CsDyZnTe3 [Cmcm] | r2SCANh | unit cell volume: 881.8 Å³ | number of atoms in the cell: 24 | volume per atom: 36.74 Å³
Ca2VOF6 [Cc] | PBE+U | unit-cell volume: 575.6 Å³ | number of formula units Z: 4
Bi2SeS2 [R-3m] | r²SCAN | volume of the conventional unit cell (hexagonal axes, Z = 3): 425.2 Å³ | volume per atom: 28.35 Å³
LiLuF4 (LLF) [I4_1/a] | revPBE | cell volume (Z = 4): 298.3 Å³ | volume per atom: 12.43 Å³
Hg3VO2F6 [R-3m] | r2SCAN+U+rVV10 | unit-cell volume (hexagonal axes, Z = 3): 505.4 Å³
KAuSe [Cmcm] | HSE | volume of the conventional unit cell: 379.0 Å³ | number of formula units Z: 4 | volume per atom: 31.58 Å³
Fe2PtPd [Pmmm] | PET-OMat-S (machine-learned potential) | conventional cell volume (4 atoms): 52.40 Å³
RuAg7 [I4/mmm] | HISS | unit-cell volume (Z = 2): 280.7 Å³
HfBe2 [P6_3/mmc] | r²SCAN | cell volume V: 152.5 Å³ | number of atoms in the cell: 12
orthorhombic molybdenum hexafluoride | rev-vdW-DF2 | unit-cell volume: 409.8 Å³ | number of formula units Z: 4 | volume per atom: 14.63 Å³
Na4Ga2S5 [P2_1/c] | r²SCAN | cell volume: 966.2 Å³ | number of atoms in the cell: 44
SrAgF4 [I4/mcm] | GGA-PBEsol | cell volume V: 366.8 Å³ | number of atoms in the cell: 24 | volume per atom: 15.28 Å³
Zr5ScC3 [Cm] | r²SCAN | conventional cell volume: 312.8 Å³ | number of atoms in the cell: 18
TmCoB [P4/nmm] | r²SCAN | conventional cell volume: 89.70 Å³ | number of atoms in the cell: 6
PbBiO2Cl [Cmcm] | r2SCAN+rVV10 | unit-cell volume: 386.4 Å³ | number of formula units Z: 4 | volume per atom: 19.32 Å³
CrFeAlSb [P2_1] | GGA-PBE | unit cell volume: 122.9 Å³ | number of formula units Z: 2 | volume per atom: 15.36 Å³
Cu3GaSe4 [P-4m2] | GGA-PBEsol | cell volume (Z = 1): 164.6 Å³
B2 TiRu | OFR2 | cell volume (2 atoms): 28.50 Å³
CoAl5 [I4/mcm] | r²SCAN | conventional cell volume: 367.0 Å³ | number of formula units Z: 4
RbK5Cl6 [C2/m] | GGA-PBEsol | cell volume V (Z = 2): 740.4 Å³
MgZn3O4 [Pm-3m] | r²SCAN | unit-cell volume: 76.96 Å³ | number of atoms in the cell: 8
Ni2AgSn2 [P3m1] | r²SCAN | unit cell volume (Z = 1): 84.60 Å³ | volume per atom: 16.92 Å³
Li3NbTe2S2 [Cmm2] | GGA-PBEsol | volume of the conventional unit cell: 490.4 Å³ | number of atoms in the cell: 16
ScRu6P4 [P-6m2] | PET-OMAD-S (machine-learned potential) | volume of the unit cell (Z = 1): 147.6 Å³
Hg6SeSTe4 [C2] | HSE | volume of the conventional unit cell (24 atoms): 771.5 Å³
Ta2RuSi2 [C2/m] | SevenNet-l3i5 (machine-learned potential) | unit cell volume (Z = 4): 306.7 Å³
Sc3Y2GaN6 [R3] | GGA-PBE | unit-cell volume (hexagonal axes): 523.9 Å³ | number of atoms in the cell: 36
CdZrZn2 [P4/mmm] | HSE | volume of the unit cell: 73.34 Å³ | number of atoms in the cell: 4
NiSi2 [Cmce] | rVV10 | unit cell volume: 319.1 Å³ | number of formula units Z: 8
Hf2SiGe [Pmmm] | LDA | conventional cell volume: 68.90 Å³ | number of formula units Z: 1
Sc2Ti2Sn2N [I4/mmm] | r²SCAN | volume of the conventional unit cell: 258.9 Å³ | number of formula units Z: 2
Si (silicon) [C2/m] | GGA-PBE | volume of the conventional unit cell: 341.0 Å³ | number of atoms in the cell: 16